Computed values

[PBEsol] monoclinic CrInTe4 (#10), constrained to the CrAuTe4 lattice: net magnetic moment μ = 0.00 μB/atom
[r²SCAN] tetragonal SrCaTi2N4 (#99), temperature: 300 K: κ_lat = 4.8 W/mK, k_L (no isotope scattering) = 4.8 W/mK, lattice thermal conductivity at a crystallite size of 100 nm = 4.1 W/mK, thermal diffusivity of the lattice = 2.1 mm²/s, heat capacity at constant volume (C_v) = 2.27 MJ/(m³ K), heat-capacity-weighted anharmonic linewidth (% of frequency) = 3.4
[r²SCAN] Ca2Mg(BO3)2 (C2/m): max. phonon frequency = 1440 cm⁻¹, highest LO phonon frequency at Γ = 1440 cm⁻¹, mean vibrational frequency = 496 cm⁻¹, T_D derived from the average phonon frequency = 952 K, largest gap in the vibrational density of states (VDOS) = 230 cm⁻¹, vibrational zero-point energy = 92.3 meV per atom
[BEEF-vdW] orthorhombic La3Cu (#44) (remark: doubtful: it includes the strain energy of another functional's geometry): E_form = -0.05 eV per atom
[HSE06] MgZn2CrN4 (Pmn21): calculated minimum vertical gap between the valence and conduction bands = 2.64 eV, calculated SOC-corrected band gap = 2.23 eV
[r2SCAN with HSE06 band edges] β-TaON (#14), tantalum vacancy (V(Ta)): (+3/+1) transition level above the valence band = 1.39 eV, (+3/+1) transition level below the conduction band = 1.73 eV, (+1/−4) transition level above the valence band = 1.96 eV, (+1/−4) transition level below the conduction band = 1.16 eV, (−4/−5) transition level above the valence band = 2.02 eV, (−4/−5) transition level below the conduction band = 1.10 eV
[r2SCAN+U] trigonal BaFeRhO6 (#149): in-plane (ab) hole effective mass = 13 m_e
[HSE06+D3] SnH3Cl (Cmc21), at 1 GPa: mean atomic volume = 16.9 Å³ per atom
[r2SCAN+rVV10] BaHgPaBr6 (P-31c): E_hull = 122 meV per atom, cohesive energy = 3.75 eV per atom, density = 4.61 g/cm³, spin-orbit-corrected formation energy per atom = -1.654 eV per atom
[mBEEF] tetragonal Mg2PbZnSe4 (#121): calculated smallest direct gap = 2.696 eV
[r²SCAN] IrN2 (P21/c), -2.25% biaxial strain in the (100) plane, other dimensions held (remark: doubtful: two programs disagree under PBEsol): E(ε) − E(0) = 31.57 meV per atom
[r²SCAN] trigonal TaMoSi2C4 (#156), under an applied pressure of 2 GPa: mean atomic volume = 11.7 Å³ per atom
[r2SCAN+U+rVV10] CrO(AsO4) (P21/c): mean Bader effective charge Q_B of Cr = 2.19 e, mean Bader effective charge Q_B of As = 2.85 e, mean Bader effective charge Q_B of O = -1.01 e
[PBEsol] tetragonal Cs2ZrClBr5 (#107) (remark: doubtful): electron effective mass = 1.46 m_e
[HSE06] α-quartz SiO2 (P3221), C on O's site next to interstitial F (remark: C_O–F_i(-3) can rearrange into a lower defect; C_O–F_i(-3) may not be converged; C_O–F_i can rearrange into a lower defect; shallow levels aren't counted): lowest stable charge state = -3 e
[HSE06] InGaBi2 (I-42d): calculated bandgap energy = 0.00 eV
[PET-MAD-S 1.6+D3(BJ) (machine-learned potential)] orthorhombic AtCl3 (#36), +5.4% [100]/[001] shear strain (remark: doubtful: it relaxed to a cell whose proportions differ from the given one's by over 8%; without LO-TO splitting): top zone-centre optical mode = 304 cm⁻¹
[r2SCAN shifted to the HSE06 gap] NaTl(SeO4)2 (C2/m): energy at which direct absorption first reaches 1 per micrometre = 4.16 eV, calculated E_onset − E_g = 0.87 eV, energy at which direct absorption first reaches 10 per micrometre = 4.69 eV, direct absorption coefficient at 589 nm = 0.00 per μm, maximum theoretical PV efficiency for a 0.5-micrometer-thick absorber (direct absorption only) = 0.3 %
[PBEsol] orthorhombic Ta3Rh5 (#38) (remark: doubtful: the average over energy may be far from the value at the Fermi level itself, and can even change the other way): DOS near E_F (about ±0.2 eV) = 0.809 states/eV per atom
[r²SCAN] tetragonal TiVW (#129): width of the photon-energy range with hyperbolic dispersion = 0.00 eV, avg. Im ε_inter for λ from 800 to 2500 nm = 45
[PET-OMAD-S (machine-learned potential)] rhombohedral HgGa2Se2 (#166) (remark: doubtful: it relaxed to a cell whose proportions differ from the given one's by over 8%): lowest zone-centre optic mode frequency (negative when imaginary) = 16.14 cm⁻¹
[HSE06 + spin-orbit coupling] tetragonal Tl2HgGeTe4 (#121): intrinsic carrier conc. (T = 300 K) = 1.6e+16 cm^-3, intrinsic carrier conc. (T = 600 K) = 1.1e+18 cm^-3, intrinsic carrier conc. (T = 900 K) = 6.7e+18 cm^-3
[r²SCAN] orthorhombic LuOsH5 (#63): electron density-of-states effective mass = 2.3 m_e, effective density of states at the conduction band edge at 300 K = 9e+19 cm^-3, energy distance from the lowest conduction band to the next = 0.67 eV, m_h* = 1.3 m_e, m_h* (DOS) = 6.4 m_e, effective DOS N_v (T = 300 K) = 4.1e+20 cm^-3
[PBEsol] cubic Co3Al (#225): mean atomic volume = 11.0 Å³ per atom